Computed values

Compound & Space group & System & Functional & Band gap by G0W0 from r2SCAN [eV] & Least direct gap within one spin by G0W0 from r2SCAN [eV] & Splitting of the conduction edge between the spins by G0W0 from r2SCAN [eV] & Splitting of the valence edge between the spins by G0W0 from r2SCAN [eV] \\
\hline
CdI2-type TiCl$_{2}$ & P$\bar{3}$m1, No. 164 & start: r²SCAN & G0W0 from r²SCAN & 1.98 & 2.16 & 0.00 & 0.00 \\
Ag1 Co1 F3 & R$\bar{3}$c, No. 167 & start: r²SCAN & G0W0 from r²SCAN & 3.26 & 3.29 & 0.00 & 0.00 \\
kutnahorite (CaMn(CO$_{3}$)$_{2}$) & - & start: r²SCAN & G0W0 from r²SCAN & 6.75 & 6.77 & 0.00 & 0.00 \\
Cr1 O4 Sb1 & I4$_{1}$md, No. 109 & start: r²SCAN & G0W0 from r²SCAN & 2.22 & 2.71 & 0.00 & 0.00 \\
As1 Cr1 O4 & I4$_{1}$md, No. 109 & start: r²SCAN & G0W0 from r²SCAN & 1.47 & 2.00 & 0.00 & 0.00 \\